First-principles data

Calculations on CoFeVO<sub>5</sub> [Pnma, #62] with r²SCAN+U yield a formation energy from the elements of -1.9 eV atom⁻¹.
Calculations on SrCa<sub>2</sub>N<sub>2</sub> [P-3m1, #164] with r2SCAN yield an energy above hull (E<sub>hull</sub>) of 37 meV atom⁻¹, a cohesive energy (E<sub>coh</sub>) of 3.93 eV atom⁻¹ and a density of 3.52 g/cc.
With r2SCAN, we obtain for B<sub>2</sub>NAs [P-4m2, #115] ([001] axis strained uniaxially by +1.6%) a lowest ω<sub>opt</sub>(Γ) (< 0 if imaginary) of 328.1 cm^-1.
Calculations on La<sub>3</sub>Ni<sub>2</sub>Si<sub>7</sub> [Cmmm, #65] with r2SCAN yield a C<sub>abs</sub>/V of a small sphere in water (400–700 nm) of 14 μm²/μm³ and a C<sub>abs</sub>/V of a small sphere in water (700–1350 nm) of 4.2 μm²/μm³.
Calculations on Th<sub>2</sub>PbC [R-3m, #166] with r2SCAN yield a DOS at the Fermi level of 0.50 per eV per atom.
Calculations on Sr2ZnPtO6 [P21/c] with r2SCAN yield a formation energy from the elements of -1.8 eV atom⁻¹.
With r²SCAN+rVV10, we obtain for MnZrTe3 [P21/m] a second-order elastic constant C<sub>44</sub> of 37.1 GPa, a second-order elastic constant C<sub>55</sub> of 17.0 GPa, a second-order elastic constant C<sub>66</sub> of 34.6 GPa, a second-order elastic constant C<sub>15</sub> of -6.9 GPa, a second-order elastic constant C<sub>25</sub> of -6.5 GPa and a second-order elastic constant C<sub>35</sub> of -22.2 GPa.
With r2SCAN, we obtain for Li5SbO4 [P21/m] an energy above hull (E<sub>hull</sub>) of 72 meV atom⁻¹, a cohesive energy (E<sub>coh</sub>) of 4.05 eV atom⁻¹, a density of 3.29 g/cc and an E<sub>form</sub> (SOC) of -1.864 eV atom⁻¹.
Calculations on Cs2Rb2TeHI [Imm2] with PBEsol yield a speed of sound (longitudinal, polycrystalline) of 2.234 km/s, a transverse acoustic velocity v<sub>T</sub> in polycrystalline form of 1.218 km/s and a Debye temperature derived from elastic moduli of 115.9 K.
With r2SCAN, we obtain for CaIn<sub>2</sub>F<sub>8</sub> [C2/m, #12] a V<sub>zz</sub> at the Ca nucleus of 3.43 ×10²¹ V/m², a Ca-site field-gradient asymmetry parameter of 0.59, a Ca quadrupolar coupling constant C<sub>Q</sub> (absolute value) of 3.39 MHz, a highest Ca NQR frequency of 0.700 MHz, a V<sub>zz</sub> at the In nucleus of 17.2 ×10²¹ V/m² and an In-site field-gradient asymmetry parameter of 0.70.
With PBEsol, we obtain for the HfMoO<sub>4</sub>(110) surface [C2/m, #12] a surface energy per unit area of 1.6 J m⁻².
With r2SCAN, we obtain for GdVO<sub>4</sub> (gadolinium vanadate) [P4/nbm, #125] (T = 300 K) a median MFP of heat-carrying phonons of 27 nm, a v<sub>median</sub> of heat-carrying phonons of 2.9 km/s and a median phonon lifetime (heat-carrying modes) of 7.1 ps.
With r²SCAN+rVV10, we obtain for LaRhTe [F-43m] a phonon cut-off frequency ν<sub>max</sub> of 174 cm^-1, a highest Γ-point LO phonon wavenumber of 167 cm^-1, an average phonon frequency ⟨ω⟩ of 106 cm^-1, a T<sub>D</sub> derived from the average phonon frequency of 203 K, a largest phonon band gap of 0 cm^-1 and a zero-point vibrational energy of 19.7 meV atom⁻¹.
With r2SCAN, we obtain for NaH3N3C3O3Cl [R3m] (remark: without LO-TO splitting) a highest-frequency Γ mode without LO–TO splitting of 3302 cm^-1.
Calculations on Rb2HgNpCl6 [R-3] with r²SCAN+rVV10 yield an electron DOS mass m<sub>de</sub> of 15 m_0, a N<sub>c</sub> at 300 K of 1.5e+21 per cm³, a separation between the lowest conduction band and the next one of the same spin of 0.00 eV, a separation between the spin-up and spin-down conduction band minima of 0.48 eV, a m<sub>h</sub>* of 1.9 m_0 and a hole density-of-states effective mass of 1.2 m_0.
Calculations on TaNbRh<sub>2</sub>Sn<sub>2</sub> [Pm, #6] with r2SCAN yield a Pugh's ductility index (B/G) of 2.39, a speed of longitudinal sound waves of 5.18 km/s, a S-wave velocity V<sub>S</sub> of 2.68 km/s, an average sound velocity of 3.00 km/s, a Debye temperature (Θ<sub>D</sub>) of 332 K and a minimum phonon thermal conductivity of 0.81 W/m-K.
Calculations on a-SiO<sub>2</sub>–MgO–Al<sub>2</sub>O<sub>3</sub> (64.6 mol% SiO<sub>2</sub>, 29.6 mol% MgO, 5.8 mol% Al<sub>2</sub>O<sub>3</sub>) with r²SCAN+rVV10 (remark: a learned potential made the glass) yield a density of 2.61 g/cc.
Calculations on a neutral Ti vacancy in Ti2Sn3 [Cmce] (site 8f at 0 0.08 0.55, Ti-rich) with r2SCAN yield a ΔE<sub>f</sub> of 2.0 eV.
Calculations on a nanosheet of C<sub>3</sub>N<sub>2</sub>H<sub>4</sub>I [C2/m, #12] (2 monolayers) with LDA (remark: doubtful) yield a hole effective mass (harmonic mean over directions) of 8.486 m_0.
As measured, GaN (P63mc) has a formation enthalpy of -37.7 kcal/mol (standard heat of formation extracted from N2 equilibrium pressure curve, equilibrium N2 pressure). Calculations on zinc-blende GaN [F-43m] with HSE06 yield a formation energy from the elements of -0.6 eV atom⁻¹.
With r2SCAN, we obtain for a self-trapped electron polaron in CdZn<sub>7</sub>Se<sub>8</sub> [F-43m, #216] (remark: no self-trapped carrier was found) an E<sub>trap</sub> of 0.00 eV.
With HSE06, we obtain for LiAlH<sub>4</sub> (lithium aluminum hydride) [P2/c, #13] a calculated energy band gap of 4.4 eV.
Calculations on Na2AlGaS4 [I-42m] (on the lattice of Na2AlGaSe4) with r2SCAN yield a lowest ω<sub>opt</sub>(Γ) (< 0 if imaginary) of -57.63 cm^-1, a one-third of the trace of the high-frequency dielectric tensor of 4.195, a n<sub>∞</sub> (orientational average) of 2.048 and an optical anisotropy Δn (n<sub>e</sub> − n<sub>o</sub>) of 0.219.
With HSE06, we obtain for LuTeBr [Pmmn, #59] a total magnetic moment per atom of 0.0 μB/atom.